First-principles data

r²SCAN with the coupling to phonons gives NbLiB4 (space group P6/mmm, hexagonal) (spin-orbit: if heavy) a Sommerfeld coefficient γ in r2SCAN, with any correction for spin-orbit coupling of 1.48 mJ/(mol K²).
HSE06 gives the N-Cl pair (N_Se–Cl_Se) in zinc-blende ZnSe (space group F-43m, cubic) a binding energy (positive if they attract) (Cl_Se(+1) + N_Se(-1) → Cl_Se–N_Se(0)) of 0.49 eV.
MEAM (force field) gives Ni5Co (space group P4/mmm, tetragonal) (+1.5% (001) biaxial strain) a volume of 11.1 Å³/atom.
Stillinger-Weber (force field) gives Zn2Cd3S4Se (space group R3m, rhombohedral) (uniaxial strain ∥ [11-20]: -1%) a lowest optical phonon at the zone centre (negative if imaginary) of 47.15 cm⁻¹.
vdW-DF3-opt2 gives Se substituting for Te in Sc6IrTe2 (space group P31m) (1 in 12) a density of states within about 0.4 eV of the Fermi level of 0.987 states/eV per atom.
r²SCAN+rVV10 predicts that Cs3AuS2 (space group R-3c) has an energy above hull of 0.0 meV/atom, a cohesive energy of 3.18 eV/atom, a density of 4.65 g/cm³ and a formation energy with spin-orbit coupling of -1.128 eV/atom.
r²SCAN predicts that Sc4ZnAl3 (space group R-3m) has a resistivity rise at 300 K of 0.38 % per K, a resistivity at 77 K of 2.3 μΩ cm, a resistivity of 8nm wire along best of three axes at 300 K of 40 μΩ cm, a current weighted mean free path at 300 K of 11 nm, a Drude lifetime at 300 K of 22 fs and an electronic thermal conductivity by Wiedemann Franz at 300 K of 40 W/(m K).
LDA predicts that Ta3MgC (space group Pm-3m, cubic) (remark: without LO-TO splitting) has a top optical phonon of 692 cm-1.
r²SCAN+rVV10 with HSE06 band edges predicts that a Se monovacancy in CdI2-type SnSe2 (remark: further charges may be stable) has a transition level above valence band (+2/+1) of 0.81 eV, a transition level below conduction band (+2/+1) of 0.49 eV, a transition level above valence band (+1/0) of 0.85 eV and a transition level below conduction band (+1/0) of 0.45 eV.
PET-OMAD-S (machine-learned potential) gives PbCdSnS3 (space group P3m1) a volume of 22.9 Å³/atom.
r²SCAN gives PdTi6Se2 (space group P-62m, hexagonal) a volume of 16.2 Å³/atom.
PBE0 gives the vacancy-F pair (V_O–F_O) in monoclinic ZrO2 (space group P21/c, monoclinic) a transition level above valence band (+3/+2) of 3.94 eV, a transition level above valence band (+2/+1) of 4.19 eV, a transition level above valence band (+1/0) of 5.09 eV and a transition level above valence band (0/-1) of 5.46 eV.